Calculated properties

formula; symmetry; method; result
W9Si; Cmmm; DFT (r2SCAN); "unit cell volume 311.6 Å³; number of atoms in the cell 20"
β-Y2Si2O7; C2/m; DFT (r2SCAN); unit cell volume (Z = 2) 286.8 Å³
HgAg2F5; C2/c; DFT (r2SCAN); "unit cell volume 481.6 Å³; number of formula units Z 4"
VReP2; P-3m1; DFT (r2SCAN); "unit cell volume (4 atoms) 54.01 Å³; volume per atom 13.50 Å³"